Computed values

Formula; Symmetry; System; Theory; Result; observed
K6Si2O7; No. 148; -; GGA-PBEsol; density 2.49 g/cm³; -
YGe3; No. 63; -; r2SCAN meta-GGA; "density 6.16 g/cm³; energy above competing phases 43 meV/atom; cohesive energy 4.41 eV/atom; states at Fermi level 0.30 per eV per atom"; -
KBe2F5; No. 157; -; HSE06 hybrid DFT; computed band gap 9.31 eV; -
gamma-InSe; -; -; r²SCAN+rVV10; "energy to give off solid Se 1.31 eV per Se atom; mass that the first step gives off as Se 40.8 %"; -
CdZnS2; I-42d; -; r²SCAN+rVV10; volume 22.0 Å³/atom; -
Rb2NaInF6; Fm-3m; -; GGA-PBEsol; volume 16.3 Å³/atom; -
AcAu2; P6/mmm; wavelength: 633, thickness: 10; GGA-PBE; "least plasma energy over polarisations 4.23 eV; width of the clear window above the lowest plasmon 0.00 eV; reflectance at 633 nm 76 %; plasmonic quality −ε1/ε2 at 633 nm 1.53; lightness L* 87; redness a* -8"; -
cubic GaP; -; at 1.5 GPa; GGA-PBEsol; bulk modulus 92 GPa; GaP (zincblende, F-43m) at ambient pressure: bulk modulus 87.4 GPa (EXAFS)